Calculated properties

Within PBEsol, orthorhombic Ge₃TiO₈ in Immm is found to have a conventional cell volume of 232.6 Å³ and a number of atoms in the cell of 24.

rhombohedral Ag₄SrP₂ (silver strontium phosphide) in R3̄m was studied in MS-B86bl, where its conventional cell volume (hexagonal axes, 21 atoms) equals 418.2 Å³.

La3Au7Ge4 in C2/m was studied in r2SCAN, where its conventional cell volume equals 587.7 Å³ and its number of atoms in the cell equals 28.

Within r2SCAN, orthorhombic LuSeF in Pnma is found to have a conventional cell volume (Z = 4) of 242.9 Å³ and a volume per atom of 20.24 Å³.

trigonal Ge₂Sb₂Se₅ in P3̄m1 was studied in rev-vdW-DF2, where its conventional cell volume equals 225.9 Å³ and its number of atoms in the cell equals 9.

Within r²SCAN-L, rhombohedral Hf₂CSe in R3̄m is found to have a conventional cell volume (hexagonal axes, Z = 3) of 193.0 Å³ and a volume per atom of 16.08 Å³.

delta′-NbN in P63/mmc was studied in r2SCAN, where its conventional cell volume (Z = 2) equals 42.62 Å³.

Within PBEsol, LiZrPtZn in F-43m is found to have a conventional cell volume of 247.8 Å³ and a number of formula units Z of 4.

monoclinic NpCs₂O₂F₄ in C2/m was studied in r²SCAN+U, where its conventional cell volume equals 365.4 Å³ and its number of atoms in the cell equals 18.

Within PBE, ScGaN2 in C2 is found to have a conventional cell volume (24 atoms) of 256.5 Å³ and a volume per atom of 10.69 Å³.

orthorhombic MoRbAsO₆ in Ima2 was studied in r2SCAN, where its conventional cell volume equals 487.1 Å³ and its number of atoms in the cell equals 36.

Within MACE-MPA-0 (machine-learned potential), TiZr3O8 in P-4m2 is found to have a conventional cell volume of 137.0 Å³ and a number of atoms in the cell of 12.